Simulation summary

Within GGA-PBEsol, Ni3AgCu2Al8 (space group Pm) is found to have a volume of the unit cell of 190.6 Å³ and a number of formula units Z of 1.

Within DFT-LDA, La3AsS2 (space group Immm, no. 71) is found to have a volume of the unit cell of 306.4 Å³ and a number of atoms in the cell of 12.

Within MACE-MPA-0 (machine-learned potential), rutile-type ZrO2 (space group P4_2/mnm, no. 136) is found to have a volume of the unit cell of 79.98 Å³ and a number of atoms in the cell of 6.

Within GGA-PBEsol, Ba4SnTe3S12 (space group Pm, no. 6) is found to have a volume of the unit cell of 519.9 Å³ and a number of atoms in the cell of 20.

the Ni-Pb-Sn compound Ni4PbSn (space group I4/mmm, no. 139) was studied in r²SCAN, where its volume of the unit cell equals 375.8 Å³ and its number of atoms in the cell equals 24.

K2Tl2SeS3 (space group Fmm2) was studied in GGA-PBEsol, where its volume of the unit cell equals 841.3 Å³ and its number of atoms in the cell equals 32.

Within r²SCAN, AlB2-type VB2 (space group P6/mmm) is found to have a volume of the unit cell (Z = 1) of 23.26 Å³.

Within GGA-PBE, the Lu-Fe-Co compound Lu2FeCo3 (space group P6_3/mmc, no. 194) is found to have a volume of the unit cell of 178.7 Å³ and a number of atoms in the cell of 12.

Within r²SCAN, ZnSc4In2SnS12 (space group P2_1, no. 4) is found to have a volume of the unit cell (Z = 2) of 998.4 Å³ and a volume per atom of 24.96 Å³.

Within r²SCAN, the magnesium cobalt nickel boride MgCoNi2B2 (space group P6_2, no. 171) is found to have a volume of the unit cell (Z = 3) of 175.3 Å³.

Within r2SCAN+rVV10, Cd5Se4S (space group Imm2, no. 44) is found to have a volume of the unit cell (20 atoms) of 553.6 Å³.

Hg6S5Se (space group P31m, no. 157) was studied in PET-OMat-S (machine-learned potential), where its volume of the unit cell equals 331.5 Å³ and its number of formula units Z equals 1.

Within MACE-MPA-0 (machine-learned potential), the tungsten molybdenum oxide W3MoO12 (space group Pmm2, no. 25) is found to have a volume of the unit cell (16 atoms) of 232.1 Å³.

Within r²SCAN, the scandium hafnium nitride Sc2HfN2 (space group R-3m, no. 166) is found to have a volume of the unit cell (hexagonal axes) of 212.4 Å³ and a number of formula units Z of 3.

Zn2SnGeAs4 (space group Fmm2) was studied in r²SCAN, where its volume of the unit cell equals 763.3 Å³ and its number of atoms in the cell equals 32.

Within r²SCAN, the Ba-Ag-Zn-In compound Ba2Ag3ZnIn4 (space group P-4m2, no. 115) is found to have a volume of the unit cell (Z = 1) of 266.7 Å³ and a volume per atom of 26.67 Å³.